1. cubic SrF2: DFT-PBEsol lowest ω_opt(Γ) (< 0 if imaginary) 216.6 cm-1, directionally averaged linear coefficient of thermal expansion (CTE) at room temperature 17.83 10⁻⁶/K, Grüneisen parameter at room temperature 1.683, CP(T = 300 K) 69.78 J/(mol K), entropy (298.15 K) 82.05 J/(mol K) [experiment: linear thermal expansion coefficient 17.6 10⁻⁶/K, Grüneisen parameter 1.62 (fluorite, thermal expansion data), heat capacity 69.9 J/(mol K) (295 K), standard entropy 82.13 J/(mol K) (298 K)]
2. NaCo2O4 in Pmmn, No. 59, double counting: following, kelvin: 600: PBEsol+DMFT at 600 K with no U on the anions, paramagnetic DMFT gap in the paramagnetic phase 0.0 eV, effective mass enhancement from dynamical mean-field theory 1.5, DMFT-calculated electronic heat capacity coefficient per f.u. 28.0 mJ/(mol K²), largest persistent on-site moment along one axis in the paramagnetic DMFT solution 0.3 μB, max. local √⟨m_z²⟩ (DMFT) 1.34 μB [experiment: NaCo2O4 (P63/mmc): Sommerfeld coefficient 49.98 mJ/(mol K²) (approximate value)]
3. CsSrTaO4 in P4/nmm, No. 129: a learned potential, harmonic, at constant volume, on a structure that the potential relaxed and DFT didn't harmonic vibrational heat capacity at T = 298 K using a machine-learning force field (MLFF) 144.2 J/(mol K)
4. antifluorite K2Se: PET-OMAD-S (machine-learned potential) directionally averaged linear coefficient of thermal expansion (CTE) at room temperature 30.51 10⁻⁶/K, Grüneisen parameter at room temperature 1.401, CP(T = 300 K) 76.14 J/(mol K), entropy (298.15 K) 135.72 J/(mol K)
5. zinc-blende ZnTe: DFT-PBEsol directionally averaged linear coefficient of thermal expansion (CTE) at room temperature 8.098 10⁻⁶/K, Grüneisen parameter at room temperature 0.859, CP(T = 300 K) 48.38 J/(mol K), entropy (298.15 K) 81.84 J/(mol K) [experiment: linear thermal expansion coefficient 8.2 10⁻⁶/K (300 K), Grüneisen parameter 0.07 (zincblende, low-temperature limit, from thermal expansion), heat capacity 11.9 cal/(mol K), standard entropy 82.12 J/(mol K) (298 K, from fit to measured heat capacities, calorimetry)]
6. spinel CoCr2O4 in Fd-3m, No. 227: harmonic phonons (r2SCAN+U, with PBEsol+U's Born charges) first phononic bandgap edge ratio f_upper/f_lower from r2SCAN+U (1 when there is no gap) 1.02, vibrational zero-point energy at the r2SCAN+U level 75.6 meV/atom, vibrational entropy at 298 K (r2SCAN+U) 103.6 J/(mol K), harmonic lattice specific heat at T = 298 K at the r²SCAN+U level 126.0 J/(mol K) [experiment: standard entropy 30.3 cal/(mol K) (298 K), heat capacity 157.22 J/(mol K) (298 K)]
7. Sc3PbC in Pm-3m, No. 221: DFT-PBEsol lowest ω_opt(Γ) (< 0 if imaginary) 126.3 cm-1, directionally averaged linear coefficient of thermal expansion (CTE) at room temperature 8.640 10⁻⁶/K, Grüneisen parameter at room temperature 1.365, CP(T = 300 K) 111.35 J/(mol K), entropy (298.15 K) 137.35 J/(mol K)
8. alpha2-Ti3Al, at 3 GPa: DFT-PBEsol (remark: doubtful: the result may have an error that comes from the set-up or the analysis) directionally averaged linear coefficient of thermal expansion (CTE) at room temperature 7.077 10⁻⁶/K, CTE perpendicular to c at room temperature 7.060 10⁻⁶/K, c-axis coefficient of thermal expansion (CTE) at room temperature 7.112 10⁻⁶/K, Grüneisen parameter at room temperature 1.200, CP(T = 300 K) 89.80 J/(mol K), entropy (298.15 K) 96.88 J/(mol K) [experiment: Ti3Al (D0_19, P63/mmc) at ambient pressure: linear thermal expansion coefficient 12 10⁻⁶/K; Ti3Al (P63/mmc) at ambient pressure: linear thermal expansion coefficient 12 10⁻⁶/K (296 to 1273 K)]
9. AlBNSb in R3m, No. 160: DFT-PBEsol entropy (298.15 K) 72.04 J/(mol K)
10. Rb2CN2 in C2/m: r2SCAN, quasi-harmonic to first order, at constant pressure constant-pressure heat capacity Cp at room temperature computed with the r2SCAN functional 100.5 J/(mol K)
11. TaB in I41/amd, No. 141: PBEsol, quasi-harmonic to first order, at constant pressure Cp at room temperature (PBEsol) 38.2 J/(mol K) [experiment: TaB (CrB type, Cmcm): heat capacity 47.34 J/(mol K)]
12. matlockite-type BaFBr in P4/nmm, No. 129: DFT-PBEsol lowest ω_opt(Γ) (< 0 if imaginary) 73.30 cm-1, directionally averaged linear coefficient of thermal expansion (CTE) at room temperature 22.45 10⁻⁶/K, Grüneisen parameter at room temperature 1.801, CP(T = 300 K) 74.25 J/(mol K), entropy (298.15 K) 118.56 J/(mol K)
13. NaAgTe in P4/nmm, No. 129: r2SCAN+rVV10, quasi-harmonic to first order, at constant pressure, with the electrons' part, if any constant-pressure heat capacity Cp at room temperature computed with the r2SCAN functional 77.4 J/(mol K)
14. KAg2As in P4/nmm, No. 129: a learned potential, harmonic, on a structure that the potential relaxed and DFT didn't first phononic band gap edge ratio from a machine-learned interatomic potential (upper/lower, 1 when there is no gap) 1.2, zero-point energy from a machine-learned potential 21.4 meV/atom, S_vib (298 K, MLIP) 173.6 J/(mol K)
15. antiperovskite La3AlN: DFT-PBEsol directionally averaged linear coefficient of thermal expansion (CTE) at room temperature 7.187 10⁻⁶/K, Grüneisen parameter at room temperature 0.987, CP(T = 300 K) 120.30 J/(mol K), entropy (298.15 K) 193.20 J/(mol K)
16. LiIr in P-6m2, No. 187: DFT-PBEsol lowest ω_opt(Γ) (< 0 if imaginary) 193.8 cm-1, directionally averaged linear coefficient of thermal expansion (CTE) at room temperature 10.04 10⁻⁶/K, CTE perpendicular to c at room temperature 5.697 10⁻⁶/K, c-axis coefficient of thermal expansion (CTE) at room temperature 18.73 10⁻⁶/K, Grüneisen parameter at room temperature 1.539, CP(T = 300 K) 44.56 J/(mol K)